the Co$_{5}$Rh$_{6}$Si(113) surface (P4/mmm) was studied in r2SCAN, where its surface energy γ equals 2.05 J/m^2.
Within r2SCAN+rVV10 with HSE06 band edges, an As$_{2}$Te$_{3}$(100) (C2/m)/Bi$_{2}$In$_{4}$S$_{9}$(101) (P2$_{1}$/m) heterostructure is found to have a valence band offset ΔE$_{v}$ (positive if lower in Bi$_{2}$In$_{4}$S$_{9}$) of 0.92 eV.
Pb$_{3}$SnTe$_{4}$ (P4/mmm) was studied in r2SCAN+rVV10, where its electron DOS effective mass equals 0.38 mₑ, its electron effective density of states (Nc) at 300 K equals 5.8e+18 cm⁻³, its energy separation between the two lowest conduction bands equals 0.00 eV, its m$_{h}$* equals 0.099 mₑ, its DOS effective mass m*$_{DOS}$ (holes) equals 0.15 mₑ and its N$_{v}$ at 300 K equals 1.4e+18 cm⁻³.
Bi4O4TeS (Cmmm) was studied in PBEsol (remark: doubtful: it relaxed to a cell whose proportions differ from the given one's by over 8%), where its K$_{0}$ equals 85 GPa.
Within r2SCAN, Sc$_{2}$Mg$_{2}$Hf$_{3}$ (Cmmm) is found to have a reflectivity (450 nm) of 53 %, a reflectivity (550 nm) of 59 %, a reflectivity (633 nm) of 66 % and a reflectivity (650 nm) of 66 %.
A thin film exposing the (001) face of IrPt (around 8 angstroms thick, outermost iridium swapped out for rhodium) was studied in LDA, where its vacuum work function equals 5.53 eV.
Within r2SCAN with HSE06 band edges, $\mathrm{Cl_{S}}$ in AgPS (Pnma) is found to have a zero-phonon energy for hole capture at a centre of charge 0 of 0.70 eV, a relaxation energy for hole capture in charge state 0 of 0.40 eV, an average phonon energy ⟨ħω⟩ for hole trapping at a defect of charge 0 of 39 meV, a HR factor S, lower limit (h⁺ capture, charge state 0) of 10.3 and a classical hole capture barrier from the configuration coordinate diagram (initial charge 0) of 0.06 eV.
CoPd$_{6}$Zn$_{5}$ (Immm) was studied in r2SCAN with spin–orbit coupling, where its spin magnetization equals 0.16 T.